First-principles data

With DFT-PBEsol, we obtain for Fe2MnSi3 [Cmmm] a lowest optical phonon at the zone centre (negative if imaginary) of 199.3 cm⁻¹.
Calculations on MnAl [P4/mmm] (at 15 GPa) with HISS yield a spin polarisation near the Fermi level of -40.82 % and a largest spin moment on one atom of 3.761 μB. In the lab, MnAl (τ, P4/mmm) at ambient pressure shows an ordered moment of 1.94 μB (for Mn).
With r2SCAN+SOC, we obtain for p-type conduction in Au5Cs7O2 [Immm] (remark: The undoped crystal's own electrons and holes change the coefficient by 10 μV/K or more up to 10¹⁹ per cm³ at 900 K, and the second set's often at heavier doping and lower temperature too. Those values, of which some even have their sign reversed, hang on the gap, and on giving electrons and holes the same relaxation time. r2SCAN usually makes a gap too narrow. HSE06 gives these bands a gap of 1.71 eV) a Seebeck coefficient at 300 K (doping 1e+18 per cm³) of 630 μV/K, a Seebeck coefficient at 300 K (doping 1e+19 per cm³) of 431 μV/K, a Seebeck coefficient at 300 K (doping 1e+20 per cm³) of 233 μV/K and a Seebeck coefficient at 300 K (doping 1e+21 per cm³) of 38 μV/K.
With DFT-PBEsol, we obtain for Ag2In2Se3S [Pm] (+2% uniaxial strain along [010], other dimensions held) (remark: without LO-TO splitting) a top optical phonon of 325 cm⁻¹.
Calculations on the (100) surface of Hg3Te2Br2 [I213] (ending in half a plane of Br over half a plane of Hg, half a plane of Br and Hg, from the bulk band edges) with r2SCAN+rVV10 yield a surface electron affinity of 4.8 eV.
Calculations on CCsO [I4/mmm] with DFT-r2SCAN yield an electron density of states mass of 0.62 m_e, an effective density of conduction states at 300 K of 1.2e+19 per cm³, a distance to the next conduction band of 0.31 eV, a hole mass of 4.6 m_e, a hole density of states mass of 14 m_e and an effective density of valence states at 300 K of 1.3e+21 per cm³.
With DFT-r2SCAN, we obtain for NiPdIO6 [P42nm] a computed band gap with spin-orbit coupling of 0.00 eV.
Calculations on Cl2F4K2Rh [I4/mmm] with DFT-r2SCAN yield an other spins edge below the valence band top of 0.23 eV and an other spins edge above the conduction band bottom of 1.44 eV.